Calculated properties

We ran r²SCAN+U+rVV10 on monoclinic EuFe2Cl8 (P2/c) and found that its largest sphere-integrated spin magnetic moment is 6.65 Bohr magnetons and its energy change from the most favourable altermagnetic order to the most favourable competing order is -13 meV per magnetic atom.